Simulation summary

| Compound | Symmetry | System | Method | Remark | Result |
|---|---|---|---|---|---|
| Zr2PdCu | P4/mmm | - | r²SCAN | - | computed E$_{gap}$ 0.0 eV |
| Zn$_2$In$_2$Sn | P2/m | - | r²SCAN | elastically unstable | single-crystal elastic constant C46 -2.1 GPa |
| CaTi$_2$SnO$_6$ | Amm2 | electron carriers | r²SCAN + spin-orbit coupling | - | thermopower at 900 K for a doping level of 1e+18 cm⁻³ -723 uV/K; thermopower at 900 K for a doping level of 1e+19 cm⁻³ -525 uV/K; thermopower at 900 K for a doping level of 1e+20 cm⁻³ -327 uV/K; thermopower at 900 K for a doping level of 1e+21 cm⁻³ -130 uV/K |
| Hf$_3$TiSb$_2$(1 0 1) slab | Immm | terminated by Sb over Hf | r²SCAN | - | work function 4.3 eV |